First-principles data

Q: What does DFT (r2SCAN) give for KLi₂Ga₂Ge₂ (R3̄m)?
A: The interband ε2 (0.5 eV) is 1.1, the interband ε2 (0.75 eV) is 2.5, the interband ε2 (1 eV) is 4.8, the interband ε2 (1.25 eV) is 6.9, the interband ε2 (1.5 eV) is 12 and the interband ε2 (2 eV) is 15.

Q: What does DFT (r2SCAN) give for Fe₂₆Pt₃ (R3̄m)?
A: The density is 9.53 g/cm³, the energy above competing phases is 9 meV/atom, the cohesive energy is 4.87 eV/atom and the states at Fermi level is 0.50 per eV per atom.

Task: estimate the DFT (r2SCAN) result for SrPdZn6 (P4/mmm).
Answer: reflectance (450 nm) 70 %, reflectance (550 nm) 79 %, reflectance (633 nm) 82 % and reflectance (650 nm) 82 %

Task: estimate the r2SCAN+rVV10 result for C₁₆H₁₂B₂Mn₂O₆ (P2₁/c).
Answer: net moment 0.00 μB per atom

Task: estimate the DFT (r2SCAN) result for Sc₃BO₆ (Cmc2₁).
Answer: computed band gap 4.31 eV

Q: What does HSE06 with spin–orbit coupling give for Tl₂Te₃ (C2/c)?
A: The undoped Seebeck coefficient (best conducting, 600 K) is -483 μV/K, the undoped Seebeck coefficient (best conducting, 900 K) is -367 μV/K, the undoped Seebeck coefficient (second, 600 K) is -340 μV/K, the undoped Seebeck coefficient (second, 900 K) is -30 μV/K, the undoped Seebeck coefficient (third, 600 K) is 156 μV/K and the undoped Seebeck coefficient (third, 900 K) is -256 μV/K.

Task: estimate the hybrid DFT (HSE06) result for a Vac_O-C_O pair in alpha-quartz SiO₂ (P3₂21) (remark: the host may rearrange around C_O–v_O(+4); C_O–v_O(+4) may not be converged).
Answer: binding energy (positive if they attract) (Fermi level at the valence band's top) -2.19 eV

Task: estimate the DFT (r2SCAN) result for HfTiB₃ (Cmcm).
Answer: mean Bader charge (Hf) 1.71 e, mean Bader charge (Ti) 1.31 e and mean Bader charge (B) -1.01 e

Q: What does r2SCAN+rVV10 and r2SCAN give for La3Au3Bi4 (I-43d)?
A: The elastic constant (C11) is 122 GPa, the elastic constant (C12) is 51.0 GPa and the elastic constant (C44) is 41.0 GPa.

Task: estimate the DFT (r2SCAN) result for the (100) Fr₂WOCl₅ surface (I4mm) (14.3 Å thick).
Answer: surface energy 0.11 J/m²

Task: estimate the r2SCAN+rVV10 result for a SrTa₂O₆ (001) [Pnma]/CuGaSe₂ (110) [I4̄2d] junction.
Answer: work of separation 0.511 J/m², shortest distance across 1.93 Å and interface dipole -0.747 eV

Task: estimate the r2SCAN+U result for a random substitutional alloy of FeₓAl₁₋ₓBO₃ (x = 0.75) (R3̄c).
Answer: mean sizes of spin moments in atomic spheres (Fe) 4.04 μB